Cu2FeSiS4 (space group I-42m, tetragonal) / DFT (r2SCAN) / convex hull distance ΔE_hull 0.0 meV per atom / E_coh 4.20 eV per atom / density ρ 3.95 g/cm^3; vs expt.: Cu2FeSiS4 (orthorhombic, Pmn21): density 3.85 g/cm³ (calculated from X-ray cell)
HfTiZr2S2Se6 (space group Pm, monoclinic), superlattice period 1 + 1 / DFT (LDA) / formation energy from the elements -1.37 eV per atom
Zr2Ta2CN (space group P2/m, monoclinic) / DFT-PBEsol / electronic density of states near the Fermi level (within about 0.2 eV) 0.547 states/eV per atom / G_Hill 87.37 GPa / isotropic Young's modulus in the Voigt–Reuss–Hill (VRH) scheme 228.4 GPa / directionally averaged bare plasma frequency 3.384 eV / orientationally averaged ρλ figure of merit 15.32 10⁻¹⁶ Ω m² / VRH Poisson's ratio 0.307
Ti4Ga2AlGe5 (space group I-4m2, tetragonal) / DFT (r2SCAN) / Ti 3d partial density of states at the Fermi level per eV per Ti atom 1.00 / Ga 4s partial density of states at the Fermi level per eV per Ga atom 0.038 / Ga 4p partial density of states at the Fermi level per eV per Ga atom 0.084 / Al 3p partial density of states at the Fermi level per eV per Al atom 0.15 / Ge 4s partial density of states at the Fermi level per eV per Ge atom 0.019 / Ge 4p partial density of states at the Fermi level per eV per Ge atom 0.16